VCo3S4 (No. 215) was studied in PBEsol+DMFT, where its γ_el equals 14.480 mJ/(mol K²).
TiZn2Al5 (No. 12) (+1% (010) biaxial strain) was studied in PBEsol+DMFT, where its γ_el equals 6.392 mJ/(mol K²).
Within r2SCAN, CaAg5Al7 (Imm2) is found to have an E above hull of 13 meV per atom, a cohesive energy per atom of 3.35 eV atom⁻¹, an electronic density of states at the Fermi level N(E_F) of 0.24 per eV per atom, a bare Sommerfeld coefficient of 7.3 mJ/(mol K²) and a ρ of 5.55 g/cm3.
Cd3SeS2 (No. 43) was studied in r2SCAN+rVV10, where its heat capacity C_v at 50 K equals 57.0 J/(mol K), its heat capacity C_v at 100 K equals 97.2 J/(mol K), its heat capacity C_v at 200 K equals 130.8 J/(mol K), its heat capacity C_v at 298 K equals 140.4 J/(mol K), its heat capacity C_v at 600 K equals 147.0 J/(mol K) and its heat capacity C_v at 1000 K equals 148.8 J/(mol K).
Os3Pd4 (No. 12) (constrained to the Fe3Pd4 lattice) was studied in PBEsol+DMFT, where its γ_el equals 16.639 mJ/(mol K²).
CaMnGe (No. 129) was studied in r2SCAN, where its vibrational entropy at 50 K equals 7.5 J/(mol K), its vibrational entropy at 100 K equals 30.6 J/(mol K), its vibrational entropy at 200 K equals 71.4 J/(mol K), its vibrational entropy at 298 K equals 99.0 J/(mol K), its vibrational entropy at 600 K equals 149.7 J/(mol K) and its vibrational entropy at 1000 K equals 187.5 J/(mol K).
Within r2SCAN, Ti6TaFe5 (No. 71) is found to have an E above hull of 118 meV per atom, a cohesive energy per atom of 5.02 eV atom⁻¹, an electronic density of states at the Fermi level N(E_F) of 0.80 per eV per atom, a bare Sommerfeld coefficient of 22.6 mJ/(mol K²), a ρ of 7.28 g/cm3 and a formation energy with SOC of -0.075 eV atom⁻¹.
Within r2SCAN, Ta3Ir (Pm-3n) is found to have a frequency of the lowest Γ-point optical mode (negative values denote imaginary frequencies) of 95.78 cm^-1, a mean linear expansion coefficient α at 300 K of 5.136 ppm/K, a Grüneisen γ(300 K) of 1.697, a molar heat capacity at constant pressure and 300 K of 97.72 J/(mol K) and a third-law entropy at 298.15 K of 145.76 J/(mol K).
Ru2WO6 (No. 150) was studied in PET-OMat, harmonic, on a structure that the potential relaxed and DFT didn't, where its upper-to-lower edge frequency ratio of the lowest phonon band gap (machine-learning potential, 1 if no gap) equals 1.06, its zero-point vibrational energy (ZPVE) from a machine-learning interatomic potential equals 71.9 meV per atom and its harmonic lattice entropy at 298 K from ML force field phonons equals 154.8 J/(mol K).
Within r2SCAN, RuPd4Pt5 (No. 123) is found to have an E above hull of 10 meV per atom, a cohesive energy per atom of 5.14 eV atom⁻¹, an electronic density of states at the Fermi level N(E_F) of 1.47 per eV per atom, a bare Sommerfeld coefficient of 34.7 mJ/(mol K²), a ρ of 16.71 g/cm3 and a formation energy with SOC of -0.038 eV atom⁻¹.
TiIrCo4 (No. 216) was studied in PBEsol+DMFT, where its γ_el equals 95.22 mJ/(mol K²).
Within r2SCAN, Pt3Cu3Al2 (No. 47) is found to have an E above hull of 35 meV per atom, a cohesive energy per atom of 5.11 eV atom⁻¹, an electronic density of states at the Fermi level N(E_F) of 0.22 per eV per atom, a bare Sommerfeld coefficient of 4.24 mJ/(mol K²), a ρ of 12.84 g/cm3 and a formation energy with SOC of -0.602 eV atom⁻¹.
NiAuSn4 (No. 14) was studied in r2SCAN, where its E above hull equals 89 meV per atom, its cohesive energy per atom equals 3.56 eV atom⁻¹, its electronic density of states at the Fermi level N(E_F) equals 0.38 per eV per atom, its bare Sommerfeld coefficient equals 5.34 mJ/(mol K²), its ρ equals 8.70 g/cm3 and its formation energy with SOC equals -0.042 eV atom⁻¹.
Within r2SCAN, Sc4CPS2 (No. 10) is found to have an E above hull of 37 meV per atom, a cohesive energy per atom of 5.86 eV atom⁻¹, an electronic density of states at the Fermi level N(E_F) of 0.23 per eV per atom, a bare Sommerfeld coefficient of 4.24 mJ/(mol K²) and a ρ of 3.54 g/cm3.
magnesia (MgO) (No. 36) was studied in PET-OMAD-S (machine-learned potential), where its mean linear expansion coefficient α at 300 K equals 4.625 ppm/K, its Grüneisen γ(300 K) equals 0.584, its molar heat capacity at constant pressure and 300 K equals 36.86 J/(mol K) and its third-law entropy at 298.15 K equals 30.70 J/(mol K). As measured, MgO (Fm-3m) has a linear thermal expansion coefficient of 13 10⁻⁶/K (ceramic, 298 to 973 K), a Grüneisen parameter of 1.53, a heat capacity of 38.78 J/(mol K) and a standard entropy of 6.4 cal/(mol K) (298 K, low-temperature heat capacity).
Within r2SCAN, Bi2Cu5B4O14 (No. 2) is found to have a vibrational entropy at 50 K of 48 J/(mol K), a vibrational entropy at 100 K of 142 J/(mol K), a vibrational entropy at 200 K of 325 J/(mol K), a vibrational entropy at 298 K of 478 J/(mol K), a vibrational entropy at 600 K of 818 J/(mol K) and a vibrational entropy at 1000 K of 1108 J/(mol K).